DFT results

Compound	Symmetry	Theory	Remark	Result
RuPdZnGa	F-43m	PBEsol+DMFT	-	long-time d-shell moment in the paramagnet (maximum over sites) 0.111 Bohr magnetons; largest instantaneous d-shell magnetic moment 1.408 Bohr magnetons; quasiparticle mass renormalization 1.185
Fm-3m Au(110) on P21212 As2SO6(001)	-	r²SCAN+rVV10	this method failed a lab check: work of separation	work of interfacial separation 0.418 J/m2